First-principles data

Nb2S9 (P-1), As on S's site, site 2i at 0.01 0.58 0.79, in the growth that favours it most | r2SCAN+rVV10 with HSE06 band edges | E_form (E_F at midgap): 0.35 eV
body-centered tetragonal In(101)/tetragonal ZnSnAs2(101) stack | r2SCAN+rVV10 | shortest nearest-neighbour distance across the interface: 2.69 Å | interface dipole: -0.61 eV